Calculated properties

HfNb2In [Imm2] was studied in r2SCAN, where its modulus of the indium nuclear quadrupole coupling e²Qq/h equals 114 MHz and its frequency of the uppermost In NQR line equals 18.8 MHz.
phosphorene monolayer on a RuO2(110) electrode was studied in r2SCAN+rVV10 (remark: the sheet didn't stay whole), where its unrelaxed work of separation W_sep equals 1.865 J m-2, its interfacial separation d_int equals 1.571 Å, its work function Φ of the contact equals 5.456 eV and its vacuum level shift on adding the 2D layer equals -1.087 eV.